According to r²SCAN+U+rVV10, CdFe₂I₂Br₆ (P3̄) has a total spin moment per formula unit of 0.00 μB.
At the r2SCAN meta-GGA level, Ca5Pt2ICl (I4/mcm) shows a total spin moment per formula unit of 0.00 μB.
At the r2SCAN meta-GGA level, TiFe (Pm3̄m) shows a total spin moment per formula unit of 0.00 μB.
According to r2SCAN meta-GGA, Ca₂Zn₇Ga (Amm2) has a total spin moment per formula unit of 0.00 μB.
At the DFT (PBEsol) level, CeCoSi (P4/nmm) shows a total spin moment per formula unit of 1.19 μB.
At the HSE06 hybrid DFT level, CoNiAg (I4mm) (remark: doubtful: the cell isn't fully relaxed; another spin order may be lower) shows a total spin moment per formula unit of 2.92 μB.
At the r2SCAN meta-GGA level, Sr₂NiCuN (P4/mmm) shows a total spin moment per formula unit of 0.35 μB.
According to r2SCAN meta-GGA, ScOF (P6̄m2) has a total spin moment per formula unit of 0.00 μB.
According to r2SCAN meta-GGA, KLiAgSbS₄ (P4̄2₁m) has a total spin moment per formula unit of 0.00 μB.
According to DFT (PBE), SrRuSi₃ (I4mm) has a total spin moment per formula unit of 0.00 μB.
According to r²SCAN+rVV10, Mo₃N₄ (R3̄m) has a total spin moment per formula unit of 0.00 μB.
According to r2SCAN meta-GGA, KLaPt₂O₆ (Pmn2₁) has a total spin moment per formula unit of 0.00 μB.
At the r²SCAN+U+rVV10 level, Tl₄Fe₃Cl₁₂ (I4/mmm) shows a total spin moment per formula unit of 0.00 μB.
According to WC, Ti2CoH2 (I4/mmm) (remark: another spin order may be lower) has a total spin moment per formula unit of 0.84 μB.
According to r²SCAN+rVV10, V₃AlBi (I4/mmm) has a total spin moment per formula unit of 0.00 μB.
According to r2SCAN meta-GGA, TaFe2Ni9 (P4/mmm) has a total spin moment per formula unit of 0.00 μB.
At the r2SCAN meta-GGA level, AuAlWO6 (P-1) shows a total spin moment per formula unit of 0.00 μB.
At the r²SCAN+rVV10 level, LaGa₃O₆ (C2/c) shows a total spin moment per formula unit of 0.00 μB.
At the r2SCAN meta-GGA level, NbCoAs (Pnma) shows a total spin moment per formula unit of 0.82 μB.
At the r2SCAN meta-GGA level, MoMnGe (F4̄3m) shows a total spin moment per formula unit of 1.00 μB.
At the r2SCAN meta-GGA level, Na₂AgAsI₆ (R3̄) shows a total spin moment per formula unit of 0.00 μB.
At the r2SCAN meta-GGA level, ZrTiN₂ (Fd3̄m) shows a total spin moment per formula unit of 0.00 μB.
At the r²SCAN+rVV10 level, YCoZn₁₁ (C2/m) shows a total spin moment per formula unit of 0.00 μB.
According to r²SCAN+rVV10, Tl₂Al₄Te₉ (P4/m) has a total spin moment per formula unit of 0.00 μB.